- Ge1 O32 Si7 Zn16 (space group No. 82): r2SCANh net moment per formula unit 0.00 μB
- In1 Mn1 Te3 Y1 (space group No. 62): r2SCAN+rVV10 net magnetic moment 0.00 μB/formula unit
- LiCuO2 (space group P-4m2): r2SCAN+U net moment per formula unit 0.00 μB
- Fe5Al4Si (space group P4/mmm): HSE06 hybrid DFT net magnetic moment 2.78 μB per formula unit
- Ba1 Cd1 O14 Ta3 Tl3 (space group No. 166): r2SCAN+rVV10 net moment 0.00 μB/formula unit
- Gd5 O12 Y3 (space group No. 5): r2SCAN meta-GGA (remark: the magnetic order is undecided) net magnetic moment 0.00 μB per formula unit
- B2 C2 Tm1 (space group No. 127): r2SCAN meta-GGA (remark: 4f moments left out) magnetic moment per formula unit 0.00 μB
- Ca4 O4 Ta1 (space group No. 129): r2SCAN meta-GGA (remark: the magnetic order is undecided) total magnetic moment 0.21 μB per formula unit
- Ce3 Er1 Eu1 N5 (space group No. 11): r2SCAN meta-GGA (remark: 4f moments left out; the magnetic order is undecided) magnetic moment per formula unit 0.00 μB
- FeRu5Si4 (space group P4/mmm): mBEEF (remark: not the ground state) net magnetic moment 4.19 μB/formula unit
- Mn2NBr (space group R-3m): r2SCAN+rVV10 net magnetic moment 0.00 μB per formula unit
- Ac1 Al2 Cu2 (space group No. 139): r2SCAN meta-GGA magnetic moment per formula unit 0.00 μB
- H2 V1 (space group No. 139): r2SCAN meta-GGA total magnetic moment 0.00 μB per formula unit
- MnFeGe (space group Pnma): r2SCAN meta-GGA net magnetic moment 5.4 μB/formula unit
- Ag1 As4 Ga1 Si2 (space group No. 82): r2SCAN+rVV10 magnetic moment per formula unit 0.00 μB
- Ge1 O3 Tl2 (space group No. 9): r2SCAN meta-GGA net magnetic moment 0.00 μB per formula unit
- Cu2MoCl6 (space group R3): HLE17 (remark: another spin order may be lower) net magnetic moment 1.99 μB per formula unit
- Ni5 Pt1 (space group No. 187): MS-B86bl (remark: doubtful: the cell isn't fully relaxed; another spin order may be lower) net moment per formula unit 3.93 μB
- Ag1 Ni1 O2 (space group No. 63): r2SCAN meta-GGA magnetic moment 0.00 μB/formula unit
- Cs1 Li2 O4 Ti1 Tl1 (space group No. 2): r2SCAN+rVV10 total magnetic moment per formula unit 0.00 μB
- F2 Sc1 (space group No. 14): r2SCAN meta-GGA total spin moment per formula unit 0.00 μB
- Al1 Be2 Co3 (space group No. 164): r2SCAN meta-GGA total magnetic moment per formula unit 0.00 μB
- Ir1 Sr2 (space group No. 164): GGA-PBE magnetic moment 0.00 μB per formula unit
- Hf1 Pt2 (space group No. 225): r2SCAN meta-GGA total magnetic moment per formula unit 0.00 μB
- Al2 Fe1 Rh3 (space group No. 123): r2SCAN meta-GGA net moment 4.37 μB/formula unit
- AgMgGaTe3 (space group Cm): r2SCAN meta-GGA magnetic moment per formula unit 0.00 μB
- URuSb2 (space group P4/nmm): BEEF-vdW (remark: other calculations of this phase find no net moment) net moment per formula unit 1.98 μB
- Al6 Os1 Re1 U4 (space group No. 164): GGA-PBEsol (remark: another spin order may be lower) net magnetic moment 8.18 μB per formula unit
- Au1 Ba1 Sb1 (space group No. 194): GGA-PBE total magnetic moment 0.00 μB per formula unit
- Al1 Dy1 Mg1 Pb2 (space group No. 156): N12 (remark: another spin order may be lower) net moment per formula unit 4.42 μB
- Rh2 Sb1 Te6 (space group No. 164): r2SCAN+rVV10 total spin moment per formula unit 0.00 μB
- Fe1 O4 Sc1 Sr1 (space group No. 31): r2SCAN+U+rVV10 magnetic moment per formula unit 0.00 μB